Calculations on H₂K₂S (No. 139) with r2SCAN shifted to the HSE06 gap yield a n(0) of 1.77, an electronic part of the relative permittivity (εel) of 3.12, a n(589 nm) of 1.82, a Δn (long-wavelength limit) of 0.108, a refractive-index anisotropy at 589 nm of 0.132 and an Abbe number of 20.